Calculated properties

With r²SCAN, we obtain for the calcium yttrium uranium nitride Ca3Y2UN6 (C2/m) a distance to the convex hull of 0.0 meV/atom, a cohesive energy of 5.73 eV/atom, a density ρ of 5.81 g/cc and a SOC-corrected formation energy of -1.695 eV/atom.

Calculations on C13H11NOS (P2_1) with r2SCAN+rVV10 yield a distance to the convex hull of 172 meV/atom, a cohesive energy of 5.14 eV/atom and a density ρ of 1.48 g/cc.

Calculations on UI2F (R3m) with r2SCAN+rVV10 yield a distance to the convex hull of 0.0 meV/atom, a cohesive energy of 4.65 eV/atom, a density ρ of 6.94 g/cc and a SOC-corrected formation energy of -2.143 eV/atom.

With r2SCAN+rVV10, we obtain for CoSI (C2/m) a distance to the convex hull of 113 meV/atom, a cohesive energy of 3.45 eV/atom, a density ρ of 5.54 g/cc and a SOC-corrected formation energy of -0.272 eV/atom.

With r²SCAN, we obtain for the cesium lithium zirconium sulfide CsLiZrS3 (Cmcm) a distance to the convex hull of 7 meV/atom, a cohesive energy of 4.55 eV/atom and a density ρ of 3.67 g/cc.

With r2SCAN+rVV10, we obtain for the potassium erbium scandium selenide K3Er2ScSe6 (C2/m) (remark: 4f levels left out) a distance to the convex hull of 4 meV/atom and a density ρ of 4.95 g/cc.

With r²SCAN, we obtain for Na2Li8U11W2O44 (P-1) a distance to the convex hull of 0.0 meV/atom, a cohesive energy of 6.19 eV/atom, a density ρ of 7.05 g/cc and a SOC-corrected formation energy of -2.999 eV/atom.

With r²SCAN, we obtain for Ag2UO2(PO4)2 (C2/m) a distance to the convex hull of 0.0 meV/atom, a cohesive energy of 5.14 eV/atom, a density ρ of 5.09 g/cc and a SOC-corrected formation energy of -2.054 eV/atom.

Calculations on the sodium lithium titanium sulfide Na2Li2TiS4 (I-42m) with r²SCAN yield a distance to the convex hull of 24 meV/atom, a cohesive energy of 3.91 eV/atom and a density ρ of 1.79 g/cc.

Calculations on C8H11N5 (P-1) with r2SCAN+rVV10 yield a distance to the convex hull of 334 meV/atom, a cohesive energy of 4.54 eV/atom and a density ρ of 1.36 g/cc.

Calculations on the copper magnesium fluoride CuMg2F6 (Cmce) with r2SCAN+U yield a distance to the convex hull of 85 meV/atom and a density ρ of 3.93 g/cc.

Calculations on the rubidium strontium rhodium fluoride RbSrRhF6 (Imma) with r²SCAN yield a distance to the convex hull of 34 meV/atom, a cohesive energy of 4.38 eV/atom and a density ρ of 4.26 g/cc.